Crystal & Symmetry & Functional & ΔE$_{hull}$ [meV atom⁻¹] & Atomisation energy per atom [eV per atom] & Mass per unit volume [g/cm³] & Formation enthalpy with spin-orbit coupling [eV per atom] \\
\hline
K$_2$PtSe$_2$ & Immm & r2SCAN+rVV10 & 0.0 & 3.74 & 5.43 & -1.046 \\
Ag2PbMgCl6 & R3 & r2SCAN+rVV10 & 50 & 3.24 & 4.48 & -1.294 \\